First-principles data

crystal; symmetry; theory; result
CoTeI; Pmmn, orthorhombic; r2SCAN+rVV10; "PDOS(EF) of cobalt 3d orbitals per eV per atom of Co 0.33; PDOS(EF) of tellurium 5s orbitals per eV per atom of Te 0.010; PDOS(EF) of tellurium 5p orbitals per eV per atom of Te 0.19; PDOS(EF) of iodine 5p orbitals per eV per atom of I 0.29"
Ca-Ir-In compound CaIrIn2; Cmcm, orthorhombic; optPBE-vdW; formation energy per atom -0.47 eV per atom